Simulation summary

When Rb2NbSeBr3F2 (Fmm2, orthorhombic) is calculated with HSE, the calculated VBM–CBM gap is 2.69 eV.